We ran DFT (LDA) on GaAlO3 (R32) and found that its volume of the unit cell (hexagonal axes, 30 atoms) is 267.6 Å³ and its volume per atom is 8.921 Å³. We ran DFT (r2SCAN) on SrCaPd₂Si₂ (P4mm) and found that its unit-cell volume is 130.5 Å³ and its number of atoms in the cell is 6. When Cd2Hg6SSeTe6 (Pm) is calculated with DFT-PBE, the cell volume is 554.8 Å³ and the number of formula units Z is 1. When Pt₄Au (C2/m) is calculated with DFT (r2SCAN), the conventional cell volume is 157.0 Å³ and the number of formula units Z is 2.